Simulation summary

crystal & symmetry & case & functional & remark & result \\
\hline
Li2S·5H2O & Cmcm & - & r²SCAN+rVV10 & - & conduction-band mass along the layers 0.43 m_0; density-of-states mass of conduction electrons 0.46 m_0; effective DOS N$_{c}$ (T = 300 K) 7.9e+18 cm^-3; energy difference between the first and second conduction bands 1.34 eV; hole effective mass m$_{h}$* 7.3 m_0; effective mass of holes within the layers 5.4 m_0 \\
Sc2TiIn3 & P4/mmm & - & r2SCAN & doubtful: two programs disagree under PBEsol & length of lattice vector c 13.10 Å \\
rhombohedral ZnAlAsSe & R3m, rhombohedral & 300 K & r2SCAN & - & ω at 50% κ$_{ph}$ accumulation 57 cm⁻¹; ω at 90% κ$_{ph}$ accumulation 122 cm⁻¹ \\
rhombohedral AgMnIn$_{4}$S$_{8}$ & R3m, rhombohedral & Ag 3d core electrons, reference: silver, in space group 225 & r2SCAN & - & binding energy relative to the Fermi level 367.13 eV; core-electron binding energy shift (ΔCEBE) -1.17 eV; initial-state term of the binding energy shift ΔE$_{B}$ -1.36 eV; screening correction to the initial-state core-level shift 0.19 eV \\
CoPd2Si6 & P-3m1 & - & PET-OMat-S (machine-learned potential) & doubtful: it relaxed to a cell whose proportions differ from the given one's by over 8% & min. optical phonon freq. at Γ (imag. as negative) 52.74 cm⁻¹ \\
orthorhombic SbO(PO$_{4}$) & P2$_{1}$2$_{1}$2$_{1}$, orthorhombic & - & r2SCAN & - & B/G ratio 1.36; v$_{l}$ 6.22 km s⁻¹; v$_{t}$ 3.79 km s⁻¹; Debye-averaged speed of sound 4.18 km s⁻¹; T$_{D}$ 526 K; κ$_{L}$,min 1.4 W/(m·K) \\
hexagonal FeCoAs (11$\bar{2}$1) & P$\bar{6}$2m, hexagonal & terminated by 2 As, with 2 Fe beneath and, on the other side, CoAs-terminated, with Fe beneath & r2SCAN & - & mean specific surface energy 1.10 J m⁻²; mean direction-averaged surface stress (tensile positive) 2.5 N/m \\
orthorhombic Sr$_{4}$CuAu$_{3}$ & Pmm2, orthorhombic & - & r2SCAN & - & shortest Cu–Au distance 2.69 Å; NN Au–Au separation 2.93 Å; shortest Sr–Cu distance 3.16 Å; shortest Sr–Au distance 3.19 Å \\
monoclinic ScSeS (110) & C2/m, monoclinic & 14.5 Å thick & HSEsol & doubtful: it includes the strain energy of another functional's geometry & surface energy per unit area 0.83 J m⁻² \\
LiSr2La2RuO8 & Imm2 & - & r2SCAN & - & 5d-projected electron count per La site in the occupied bands 1.2; occupied La 5d band centre relative to the VBM -2.68 eV; 4f-projected electron count per La site in the occupied bands 0.2; occupied La 4f band centre relative to the VBM -1.84 eV; 4d-projected electron count per Ru site in the occupied bands 5.5; occupied Ru 4d band centre relative to the VBM -4.45 eV \\
tetragonal Y$_{4}$Rh$_{3}$Au & P4/mmm, tetragonal & - & r2SCAN & - & G 35.2 GPa; E 95.3 GPa; Poisson ratio (ν) 0.35; calculated density 8.62 g cm⁻³; bulk modulus 109 GPa; universal elastic anisotropy index 0.08 \\
monoclinic Co$_{3}$NbO$_{8}$ & Cc, monoclinic & - & r²SCAN+U & - & niobium electric field gradient (V$_{zz}$) -6.20 ×10²¹ V/m²; asymmetry parameter of the electric field gradient at Nb 0.36; magnitude of the Nb quadrupole coupling constant 48.0 MHz; maximum niobium nuclear quadrupole resonance (NQR) frequency 7.91 MHz \\
tetragonal BeGeN$_{2}$ & I$\bar{4}$2d, tetragonal & 600 K & r2SCAN & - & κ$_{L}$ 31 W/(m·K); k$_{L}$ (no isotope scattering) 33 W/(m·K); κ$_{ph}$ with boundary scattering for 100 nm grains 17 W/(m·K); phononic thermal diffusivity 7.9 mm²/s; volumetric heat capacity at constant volume 3.86 MJ/(m³ K); specific-heat-weighted anharmonic phonon linewidth in percent of frequency 0.69 \\
tetragonal Sr$_{4}$CuZnW$_{2}$O$_{12}$ & P4/m, tetragonal & - & r²SCAN and HSE06 & - & highest LO frequency of the IR-active modes 775 cm⁻¹ \\
monoclinic Ag$_{4}$OF & P2/m, monoclinic & - & r2SCAN & - & ΔE$_{f}$ -0.44 eV/atom \\
orthorhombic CaGaAl & Pnma, orthorhombic & - & r2SCAN & - & bulk elastic modulus 57 GPa \\
Mg4Se3S & R3m & holes & r²SCAN+SOC & - & Seebeck coefficient S at room temperature and doping concentration 1e+18 cm⁻³ 511 μV K⁻¹; Seebeck coefficient S at room temperature and doping concentration 1e+19 cm⁻³ 315 μV K⁻¹; Seebeck coefficient S at room temperature and doping concentration 1e+20 cm⁻³ 140 μV K⁻¹; Seebeck coefficient S at room temperature and doping concentration 1e+21 cm⁻³ 76 μV K⁻¹ \\
tetragonal Ti$_{2}$CrIr$_{2}$CuAl$_{2}$ & P$\bar{4}$m2, tetragonal & - & r2SCAN & - & magnitude of the Cr quadrupole coupling constant 1.95 MHz; maximum chromium nuclear quadrupole resonance (NQR) frequency 1.03 MHz; copper electric field gradient (V$_{zz}$) -1.06 ×10²¹ V/m²; asymmetry parameter of the electric field gradient at Cu 0.06; magnitude of the Cu quadrupole coupling constant 5.62 MHz; maximum copper nuclear quadrupole resonance (NQR) frequency 2.81 MHz \\
rhombohedral YTi$_{3}$Fe$_{8}$ & R3m, rhombohedral & - & r²SCAN+SOC & - & anisotropy constant K -0.0069 MJ/m³; E$_{MCA}$ -0.0007 meV per magnetic atom; μ₀M_spin 0.94 T \\
triclinic Eu$_{5}$Si$_{3}$O$_{12}$F & P$\bar{1}$, triclinic & - & r2SCAN & - & (ρλ)_max (worst transport axis) 286 ×10⁻¹⁶ Ω m²; current spin polarization 100 % \\
triclinic Rb$_{4}$H$_{4}$Te$_{2}$O$_{10}$·10H$_{2}$O & P$\bar{1}$, triclinic & - & r2SCAN & - & second-order elastic constant C$_{24}$ -3.7 GPa; second-order elastic constant C$_{25}$ -2.4 GPa; second-order elastic constant C$_{26}$ -1.3 GPa; second-order elastic constant C$_{34}$ -1.2 GPa; second-order elastic constant C$_{35}$ -1.4 GPa; second-order elastic constant C$_{36}$ -0.5 GPa \\
tetragonal Cr$_{7}$PdGa$_{4}$ & P4/mmm, tetragonal & - & r2SCAN & - & ΔE$_{f}$ -0.13 eV/atom \\
rhombohedral Bi$_{3}$InO$_{6}$ & R$\bar{3}$, rhombohedral & F on the O site, 18f site at (0.06, 0.2, 0.39), most favorable growth conditions for the defect & r²SCAN with HSE06 band edges & - & energy of defect formation with the Fermi level at the gap centre 0.05 eV \\
orthorhombic La$_{3}$TiN$_{4}$ & Pmn2$_{1}$, orthorhombic & - & r2SCAN & - & ΔE$_{f}$ -1.54 eV/atom \\